{"formula": "vanadium palladium copper phosphide VPdCuP2", "sg": "#12", "xc": "r2SCAN+rVV10", "net magnetic moment per formula unit [μB]": 0.00}
{"formula": "gadolinium yttrium zirconium nitride GdYZr3N5", "sg": "#160", "xc": "DFT (r2SCAN)", "remark": "the magnetic order is undecided", "net magnetic moment per formula unit [μB]": 7.02}